Simulation summary

Calculations on alpha-AlLiO₂ in R3̄m with a learned potential, harmonic, on a structure that the potential relaxed and DFT didn't yield a ratio of the lowest phonon gap's upper edge to its lower (1 if there is no gap) by a learned potential of 1, a zero-point energy by a learned potential of 87.0 meV per atom and a vibrational entropy at 298 K by a learned potential of 44.8 J/(mol K). In the lab, AlLiO2 (phase not stated) shows a standard entropy of 53.3 J/(mol K) (298 K).
With a learned potential, harmonic, on a structure that the potential relaxed and DFT didn't, we obtain for Lu₂Ba₂O₅ in Ima2 a ratio of the lowest phonon gap's upper edge to its lower (1 if there is no gap) by a learned potential of 1.1, a zero-point energy by a learned potential of 47.7 meV per atom and a vibrational entropy at 298 K by a learned potential of 250.2 J/(mol K).
Calculations on Sc3Pt8In19 in P63/mmc (element: Sc) with a learned potential, harmonic, on a structure that the potential relaxed and DFT didn't yield a ratio of the lowest phonon gap's upper edge to its lower (1 if there is no gap) by a learned potential of 1, a zero-point energy by a learned potential of 21.8 meV per atom, a vibrational entropy at 298 K by a learned potential of 1269 J/(mol K), a mean frequency of Sc's vibrations by a learned potential of 135 cm⁻¹ and a root-mean-square displacement of Sc along one axis at 298 K by a learned potential of 0.127 Å.
With PET-MAD, harmonic, on a structure that the potential relaxed and DFT didn't, we obtain for NbLaBaO₅ in P1̄ a ratio of the lowest phonon gap's upper edge to its lower (1 if there is no gap) by a learned potential of 1.02, a zero-point energy by a learned potential of 53.6 meV per atom and a vibrational entropy at 298 K by a learned potential of 203.2 J/(mol K).
With PET-MAD, harmonic, on a structure that the potential relaxed and DFT didn't, we obtain for SnSrO in C2/m a ratio of the lowest phonon gap's upper edge to its lower (1 if there is no gap) by a learned potential of 1, a zero-point energy by a learned potential of 34.7 meV per atom and a vibrational entropy at 298 K by a learned potential of 100.2 J/(mol K).
With PET-MAD, harmonic, on a structure that the potential relaxed and DFT didn't, we obtain for Au₃YO₆ in Pmmn a ratio of the lowest phonon gap's upper edge to its lower (1 if there is no gap) by a learned potential of 1.06, a zero-point energy by a learned potential of 63.7 meV per atom and a vibrational entropy at 298 K by a learned potential of 220 J/(mol K).
With a learned potential, harmonic, on a structure that the potential relaxed and DFT didn't, we obtain for Al₃BaLiN₄ in P4₂/m a ratio of the lowest phonon gap's upper edge to its lower (1 if there is no gap) by a learned potential of 1, a zero-point energy by a learned potential of 81.0 meV per atom and a vibrational entropy at 298 K by a learned potential of 133.2 J/(mol K).
With PET-MAD, harmonic, on a structure that the potential relaxed and DFT didn't, we obtain for LaMg3N3 in P63/mmc a ratio of the lowest phonon gap's upper edge to its lower (1 if there is no gap) by a learned potential of 1.07, a zero-point energy by a learned potential of 59.4 meV per atom and a vibrational entropy at 298 K by a learned potential of 142.8 J/(mol K).
Calculations on Rh₂ZnO₅ in Pmn2₁ with PET-OMat, harmonic, on a structure that the potential relaxed and DFT didn't yield a ratio of the lowest phonon gap's upper edge to its lower (1 if there is no gap) by a learned potential of 1.03, a zero-point energy by a learned potential of 70.1 meV per atom and a vibrational entropy at 298 K by a learned potential of 141.6 J/(mol K).
Calculations on AlVO3 in R-3 with a learned potential, harmonic, on a structure that the potential relaxed and DFT didn't yield a ratio of the lowest phonon gap's upper edge to its lower (1 if there is no gap) by a learned potential of 1, a zero-point energy by a learned potential of 81.3 meV per atom and a vibrational entropy at 298 K by a learned potential of 65.0 J/(mol K).
Calculations on V₂ZrO₅ in Cmcm with PET-OMat, harmonic, on a structure that the potential relaxed and DFT didn't yield a ratio of the lowest phonon gap's upper edge to its lower (1 if there is no gap) by a learned potential of 1, a zero-point energy by a learned potential of 66.0 meV per atom and a vibrational entropy at 298 K by a learned potential of 144.0 J/(mol K).
Calculations on Ti3Cu3Sb4 in P-3m1 with PET-MAD, harmonic, on a structure that the potential relaxed and DFT didn't yield a ratio of the lowest phonon gap's upper edge to its lower (1 if there is no gap) by a learned potential of 1, a zero-point energy by a learned potential of 28.6 meV per atom and a vibrational entropy at 298 K by a learned potential of 353 J/(mol K).
Calculations on TiCoLa₂S₅ in Cmc2₁ with PET-OMat, harmonic, on a structure that the potential relaxed and DFT didn't yield a ratio of the lowest phonon gap's upper edge to its lower (1 if there is no gap) by a learned potential of 1.07, a zero-point energy by a learned potential of 36.2 meV per atom and a vibrational entropy at 298 K by a learned potential of 274.5 J/(mol K).
With PET-MAD, harmonic, on a structure that the potential relaxed and DFT didn't, we obtain for Ta2RhZn in P4/nmm a ratio of the lowest phonon gap's upper edge to its lower (1 if there is no gap) by a learned potential of 1, a zero-point energy by a learned potential of 25.2 meV per atom and a vibrational entropy at 298 K by a learned potential of 149.6 J/(mol K).
With PET-MAD, harmonic, on a structure that the potential relaxed and DFT didn't, we obtain for Ga₃BiO₆ in Cmc2₁ a ratio of the lowest phonon gap's upper edge to its lower (1 if there is no gap) by a learned potential of 1.03, a zero-point energy by a learned potential of 66.0 meV per atom and a vibrational entropy at 298 K by a learned potential of 205 J/(mol K).
Calculations on Sn₂Sr₅Ge in Ima2 with PET-MAD, harmonic, on a structure that the potential relaxed and DFT didn't yield a ratio of the lowest phonon gap's upper edge to its lower (1 if there is no gap) by a learned potential of 1.2, a zero-point energy by a learned potential of 18.0 meV per atom and a vibrational entropy at 298 K by a learned potential of 367.2 J/(mol K).